{"compound": "Fe₂LaGe₂", "space_group": "I4/mmm", "method": "r²SCAN", "unit-cell volume (10 atoms) [Å³]": 183.2, "volume per atom [Å³]": 18.32}
{"compound": "Ga2TeSe", "space_group": "R3m", "method": "PBE+D3(BJ)", "unit cell volume (hexagonal axes) [Å³]": 324.3, "number of formula units Z": 3}
{"compound": "wurtzite GaN", "method": "PBE", "unit-cell volume [Å³]": 48.65, "number of formula units Z": 2}
{"compound": "GaTe", "space_group": "Pm3̄m", "method": "MACE-MPA-0 (machine-learned potential)", "unit cell volume (Z = 1) [Å³]": 49.04, "volume per atom [Å³]": 24.52}
{"compound": "B1 BaO", "method": "r²SCAN", "unit cell volume (Z = 4) [Å³]": 170.5}
{"compound": "CuGe₂P₃", "space_group": "Imm2", "method": "r²SCAN", "volume of the conventional unit cell [Å³]": 229.6, "number of formula units Z": 2}
{"compound": "Ta12S7", "space_group": "P2/c", "method": "r²SCAN", "unit cell volume [Å³]": 687.4, "number of formula units Z": 2}
{"compound": "ScGaN2", "space_group": "P3m1", "method": "MACE-MPA-0 (machine-learned potential)", "volume of the unit cell [Å³]": 104.6, "number of formula units Z": 2}
{"compound": "Mo₂P₃", "space_group": "P6̄m2", "method": "r2SCAN+SOC", "volume of the unit cell (Z = 1) [Å³]": 77.88}
{"compound": "InBF4", "space_group": "I-42m", "method": "HSE06", "unit cell volume (12 atoms) [Å³]": 221.6}
{"compound": "Sr₂Cs₄Cl₄IBr₃", "space_group": "Amm2", "method": "MACE-MPA-0 (machine-learned potential)", "unit cell volume (28 atoms) [Å³]": 1216, "volume per atom [Å³]": 43.43}
{"compound": "Na2O2", "space_group": "C2/m", "method": "r²SCAN", "volume of the unit cell [Å³]": 108.1, "number of formula units Z": 2}
{"compound": "LaMg2Zn4", "space_group": "I4/mmm", "method": "r²SCAN", "volume of the conventional unit cell (Z = 2) [Å³]": 270.9, "volume per atom [Å³]": 19.35}
{"compound": "CsPd3Bi3", "space_group": "P63/m", "method": "r2SCAN+rVV10", "volume of the unit cell [Å³]": 420.0, "number of formula units Z": 2}
{"compound": "SnGeC₄", "space_group": "Cm", "method": "PET-OMAD-S (machine-learned potential)", "unit cell volume [Å³]": 141.9, "number of atoms in the cell": 12, "volume per atom [Å³]": 11.83}
{"compound": "K₂SiH₆", "space_group": "Fm3̄m", "method": "HSE06", "unit cell volume [Å³]": 476.4, "number of formula units Z": 4}